DFT results

With r2SCAN, we obtain for monoclinic cuprous oxide (Cu2O) (P2_1/m, no. 11) a R(450 nm) of 34 %, a R(550 nm) of 30 %, a R(633 nm) of 31 % and a R(650 nm) of 31 %.